LDA gives BeSe (space group P63/mmc) (at 6 GPa) a cell volume per atom of 13.4 Å³ per atom.